First-principles data

Ti2O3F (space group P4/mmm), double counting: following, kelvin: 600 | PBEsol+DMFT at 600 K, paramagnetic | Eg (DMFT, paramagnetic): 0.0 eV | effective mass enhancement from dynamical mean-field theory: 1.2 | γ_DMFT per f.u.: 3.7 mJ/(mol K²) | largest screened local moment along one axis from paramagnetic DMFT: 0.1 Bohr magnetons | highest DMFT-calculated instantaneous local moment along the quantization axis: 1.24 Bohr magnetons
LaNi2Si2 (space group I4/mmm) | DFT (PBEsol) | unit-cell parameter a: 4.075 Å | cell parameter along the c axis: 9.556 Å | ρ: 6.539 g/cm3 | average nearest-neighbour interatomic distance: 2.487 Å [experimental value: a = 4.111, c = 9.69 Å (BaAl4 type)]
ordered Ga₀.₅Al₀.₅PO₄ (space group C2, #5) | r2SCAN meta-GGA | average volume per atom: 14.3 Å³/atom
Mn₂FeRuO₆ (space group R3, #146) | r2SCAN+U | ρ: 5.61 g/cm3 | energy above the lowest-energy combination of other phases: 25 meV per atom
YTe₅ (space group Cmcm, #63) | r2SCAN+rVV10 | average volume per atom: 35.9 Å³/atom
Lu₂TiO₅ (space group P1̄, #2) | r2SCAN meta-GGA | average volume per atom: 12.4 Å³/atom
Ba3HfTi2O9 (space group P4mm) | DFT (PBEsol) | average volume per atom: 13.3 Å³/atom
sodium orthothioborate (space group P321, #150) | DFT (PBE) | ρ: 1.91 g/cm3 | cohesive energy per atom: 3.60 eV atom⁻¹
corundum-type diindium trioxide, +1.2% biaxial strain in the (0001) plane | DFT (PBE) (remark: doubtful) | static εr: 14.6
hcp elemental magnesium (space group P6₃/mmc, #194) | vdW-DF-C09 | softest optical mode frequency at q = 0 (negative if unstable): 145.1 cm⁻¹
Co2Ni5Al7 (space group P2/m) | MACE-MPA-0 (machine-learned potential) | softest optical mode frequency at q = 0 (negative if unstable): 101.8 cm⁻¹
diamond cubic Si (space group Fd-3m) | DFT (PBE) | bulk modulus B: 89 GPa [experimental value: bulk modulus = 98.8 GPa (isothermal)]